Calculated properties

RhPtCuAl (space group F-43m, no. 216); SevenNet-0 (machine-learned potential); unit cell volume 223.7 Å³; number of formula units Z 4
Zr2V3W (space group R-3m, no. 166); GGA-PBEsol; unit cell volume (hexagonal axes) 296.9 Å³; number of atoms in the cell 18
Hf2RuNiSi2 (space group R-3m, no. 166); LDA; unit cell volume (hexagonal axes) 298.7 Å³; number of atoms in the cell 18; volume per atom 16.60 Å³
KCdBSe3 (space group Cc, no. 9); r²SCAN+rVV10; volume of the unit cell 620.6 Å³; number of formula units Z 4; volume per atom 25.86 Å³
DyAl3Cl12 (space group P3112, no. 151); r²SCAN+rVV10; conventional cell volume (Z = 3) 1415 Å³
HfSn3O8 (space group Pmmm, no. 47); GGA-PBEsol; cell volume V 147.1 Å³; number of formula units Z 1
Ru2PtNi (space group Cmmm, no. 65); r²SCAN; unit-cell volume (8 atoms) 106.7 Å³
In4AlSb5 (space group R3m, no. 160); r²SCAN; conventional cell volume (hexagonal axes) 1020 Å³; number of atoms in the cell 30
MgSnO2 (space group P21/m, no. 11); PET-OMat-S (machine-learned potential); unit-cell volume 135.8 Å³; number of formula units Z 2; volume per atom 16.97 Å³
ZrMo4Tc4 (space group I4/mmm, no. 139); r²SCAN; unit cell volume 281.3 Å³; number of atoms in the cell 18; volume per atom 15.63 Å³
KPtS6I (space group P312, no. 149); GGA-PBEsol; volume of the unit cell 241.8 Å³; number of atoms in the cell 9
KInSe2 (space group Fdd2, no. 43); r²SCAN+rVV10; unit cell volume (Z = 8) 1003 Å³
Ag2Zn3Tl3 (space group R32, no. 155); PET-OMat-S (machine-learned potential); volume of the conventional unit cell (hexagonal axes) 531.4 Å³; number of atoms in the cell 24
Nb4AuGeC2 (space group P-6m2, no. 187); r²SCAN; unit cell volume 117.7 Å³; number of atoms in the cell 8
CaYPt2 (space group P4/mmm, no. 123); r²SCAN; unit-cell volume 84.52 Å³; number of formula units Z 1; volume per atom 21.13 Å³
wurtzite MgSe (space group P63mc, no. 186); r²SCAN; unit cell volume (4 atoms) 105.2 Å³
Sr3Au2Sn (space group P4/mmm, no. 123); PET-MAD-S 1.6 (machine-learned potential); conventional cell volume (6 atoms) 175.2 Å³
Ba4HfBi4 (space group P-43n, no. 218); r²SCAN+rVV10; cell volume (72 atoms) 3102 Å³
Ti6Zn2AlIn3 (space group I4mm, no. 107); HSE12s; cell volume V 415.5 Å³; number of atoms in the cell 24
ε-FeO(OH) (space group Pmn21, no. 31); r²SCAN; cell volume V 66.16 Å³; number of formula units Z 2
bcc Li; r²SCAN; unit cell volume 42.31 Å³; number of atoms in the cell 2; volume per atom 21.15 Å³
ZnP2N4 (space group I-42d, no. 122); r²SCAN; volume of the unit cell 271.3 Å³; number of formula units Z 4
Pt5SnSi (space group P4/mmm, no. 123); vdW-DF; conventional cell volume 120.0 Å³; number of formula units Z 1; volume per atom 17.15 Å³
Y2RhSi2 (space group C2/m, no. 12); r²SCAN; cell volume V 393.0 Å³; number of atoms in the cell 20; volume per atom 19.65 Å³
gamma′-Co4N; r²SCAN; cell volume V (5 atoms) 50.85 Å³
Ni8AgAu (space group P2/m, no. 10); GGA-PBEsol; conventional cell volume (10 atoms) 118.8 Å³
Ti2O2N (space group R-3m, no. 166); r²SCAN; cell volume V (hexagonal axes) 167.2 Å³; number of formula units Z 3
CuSbS (space group Pmn21, no. 31); r²SCAN; cell volume V (6 atoms) 118.0 Å³
CdZnSe2 (space group P3m1); GGA-PBEsol; volume of the unit cell 100.9 Å³; number of formula units Z 1
KHgScTe3 (space group Cmcm); r²SCAN; cell volume V 788.6 Å³; number of atoms in the cell 24
MgZnNI (space group R3m, no. 160); SevenNet-0 (machine-learned potential); volume of the unit cell (hexagonal axes, 12 atoms) 216.1 Å³; volume per atom 18.01 Å³
AgSbTe2 (space group Amm2, no. 38); SevenNet-l3i5 (machine-learned potential); conventional cell volume (Z = 2) 230.0 Å³